## orthorhombic PbSnIBr3 (Cmcm)
r2SCAN+rVV10 results
ionization potential of the 2D sheet: 6.39 eV
electron affinity EEA of the free-standing monolayer: 4.02 eV
monolayer thickness between outermost atomic centers: 9.01 Å
basal spacing of the crystal: 8.42 Å
closest interlayer contact distance: 3.82 Å

## BiGaSe3 (Ama2)
r2SCAN+rVV10 results
ionization potential of the 2D sheet: 6.03 eV
electron affinity EEA of the free-standing monolayer: 4.20 eV
monolayer thickness between outermost atomic centers: 8.13 Å
basal spacing of the crystal: 11.13 Å
closest interlayer contact distance: 3.64 Å

## MgGa2Te4 (R-3m)
r2SCAN+rVV10 results
ionization potential of the 2D sheet: 4.67 eV
electron affinity EEA of the free-standing monolayer: 4.16 eV
monolayer thickness between outermost atomic centers: 10.47 Å
layer strain upon isolation from the bulk: 0.0 %
basal spacing of the crystal: 13.95 Å
closest interlayer contact distance: 4.25 Å